We ran DFT-r2SCAN on Fe3Si (Pm-3m) and found that its volume of the unit cell is 46.47 Å³, its number of formula units Z is 1 and its volume per atom is 11.62 Å³.
We ran r2SCAN+rVV10 on Sn4P3 (R-3m) and found that its cell volume V (hexagonal axes) is 481.7 Å³ and its number of atoms in the cell is 21.
We ran PET-MAD-S 1.6 (machine-learned potential) on Nb5W (C2/m) and found that its cell volume (Z = 2) is 213.9 Å³ and its volume per atom is 17.82 Å³.
We ran MACE-MPA-0 (machine-learned potential) on V2CoNi3Sn2 (Pn-3m) and found that its cell volume is 220.3 Å³ and its number of formula units Z is 2.
We ran DFT-PBE on NiO (R-3m) and found that its unit cell volume (hexagonal axes) is 55.20 Å³ and its number of formula units Z is 3.
When CSe2 (P-3m1) is calculated with DFT (LDA), the volume of the conventional unit cell is 47.12 Å³ and the number of atoms in the cell is 3.
We ran r2SCANh on Cu3PSe2S2 (Pmn21) and found that its unit cell volume (16 atoms) is 299.8 Å³.
When Fe3Co2Ni (P-3m1) is calculated with DFT-PBEsol, the conventional cell volume (Z = 1) is 66.48 Å³ and the volume per atom is 11.08 Å³.
We ran r2SCAN+rVV10 on PoSe2 (C2/m) and found that its conventional cell volume (6 atoms) is 174.8 Å³.
When Ca4Mg2SbAsBi2 (Cm) is calculated with PET-MAD-S 1.6 (machine-learned potential), the conventional cell volume is 585.8 Å³ and the number of formula units Z is 2.
When Hf2VMo3Si3 (Amm2) is calculated with BEEF-vdW, the unit cell volume is 284.5 Å³ and the number of formula units Z is 2.
When Hg3Cu (Pm-3m) is calculated with DFT-HSE06, the cell volume (Z = 1) is 81.26 Å³.
When Au3GeSb (C2/m) is calculated with DFT-r2SCAN, the unit cell volume (20 atoms) is 432.4 Å³.
We ran DFT-HSE06 on Mn2InB2 (Cmmm) and found that its cell volume (Z = 2) is 101.6 Å³ and its volume per atom is 10.16 Å³.
When LiNbO3 (R3c) is calculated with DFT (LDA), the conventional cell volume (hexagonal axes, 30 atoms) is 304.4 Å³ and the volume per atom is 10.15 Å³.
When YSb3Se6 (P21/m) is calculated with DFT-r2SCAN, the unit-cell volume is 576.6 Å³ and the number of formula units Z is 2.
We ran DFT-PBEsol on MoCrO6 (Amm2) and found that its cell volume V is 220.1 Å³ and its number of formula units Z is 2.
When Ba2AgAuIn (Pmmn) is calculated with PET-MAD-S 1.6 (machine-learned potential), the unit cell volume (Z = 2) is 311.7 Å³.
We ran DFT-r2SCAN on Ag5Cu (P4/mmm) and found that its unit cell volume (6 atoms) is 98.06 Å³ and its volume per atom is 16.34 Å³.
When Hg2PO3F (P1) is calculated with vdW-DF3-opt2, the unit cell volume is 125.6 Å³ and the number of atoms in the cell is 7.
When Pd6SiTe2 (P-62m) is calculated with DFT-PBEsol, the conventional cell volume is 150.0 Å³ and the number of atoms in the cell is 9.
We ran DFT-r2SCAN on Na5CuAs2 (P63/mmc) and found that its conventional cell volume (Z = 2) is 381.4 Å³.
When InNbO4 (Cmmm) is calculated with SevenNet-l3i5 (machine-learned potential), the conventional cell volume is 154.7 Å³ and the number of formula units Z is 2.
When MoFe4 (Fmmm) is calculated with r2SCAN+rVV10, the unit cell volume (20 atoms) is 245.2 Å³.
We ran DFT-r2SCAN on Li2CuH2 (I4/mmm) and found that its unit-cell volume is 87.70 Å³ and its number of atoms in the cell is 10.
When MoIrSi (Pnma) is calculated with DFT-r2SCAN, the cell volume (Z = 4) is 170.0 Å³.
When Bi2S2Te (R-3m) is calculated with MACE-MPA-0+D3(BJ) (machine-learned potential), the unit-cell volume (hexagonal axes) is 428.7 Å³ and the number of atoms in the cell is 15.
We ran rev-vdW-DF2 on B8N7P (Fmm2) and found that its volume of the conventional unit cell is 624.5 Å³ and its number of atoms in the cell is 64.
When Al2CTe (I-42d) is calculated with DFT-r2SCAN, the cell volume V (16 atoms) is 298.7 Å³.
When TaNbI8 (P422) is calculated with DFT-PBEsol, the unit cell volume (10 atoms) is 439.4 Å³ and the volume per atom is 43.94 Å³.
We ran DFT-r2SCAN on AgCu (P4/nmm) and found that its volume of the unit cell (8 atoms) is 115.0 Å³ and its volume per atom is 14.38 Å³.
When EuIn2As2 (P63/mmc) is calculated with r2SCAN+rVV10, the volume of the unit cell is 273.4 Å³ and the number of atoms in the cell is 10.